Calculated properties

zirconium titanium sulfide Zr2TiS6 (space group No. 12) by r2SCAN+rVV10 => rms displacement of Zr along the a axis at 298 K 0.118 angstrom, b-axis RMS displacement of Zr at 298 K 0.077 angstrom, rms displacement of Zr along c at 298 K 0.118 angstrom, rms displacement of Ti along the a axis at 298 K 0.184 angstrom, b-axis RMS displacement of Ti at 298 K 0.128 angstrom, rms displacement of Ti along c at 298 K 0.111 angstrom
zinc cobalt oxide ZnCo3O7 (space group No. 148) by r2SCAN+U => rms displacement of Zn along c at 298 K 0.077 angstrom, r.m.s. amplitude of thermal vibration of Zn transverse to the c-axis at T = 298 K 0.081 angstrom, rms displacement of Co along c at 298 K 0.076 angstrom, r.m.s. amplitude of thermal vibration of Co transverse to the c-axis at T = 298 K 0.055 angstrom, rms displacement of O along c at 298 K 0.085 angstrom, r.m.s. amplitude of thermal vibration of O transverse to the c-axis at T = 298 K 0.071 angstrom
yttrium nickel germanide YNi2Ge2 (space group No. 139) by r2SCAN meta-GGA => rms displacement of Y along c at 298 K 0.087 angstrom, r.m.s. amplitude of thermal vibration of Y transverse to the c-axis at T = 298 K 0.075 angstrom, rms displacement of Ni along c at 298 K 0.085 angstrom, r.m.s. amplitude of thermal vibration of Ni transverse to the c-axis at T = 298 K 0.100 angstrom, rms displacement of Ge along c at 298 K 0.084 angstrom, r.m.s. amplitude of thermal vibration of Ge transverse to the c-axis at T = 298 K 0.085 angstrom
vanadium oxide VO2 (space group No. 61) by r2SCAN+U => rms displacement of V along the a axis at 298 K 0.058 angstrom, b-axis RMS displacement of V at 298 K 0.058 angstrom, rms displacement of V along c at 298 K 0.058 angstrom, rms displacement of O along the a axis at 298 K 0.072 angstrom, b-axis RMS displacement of O at 298 K 0.073 angstrom, rms displacement of O along c at 298 K 0.073 angstrom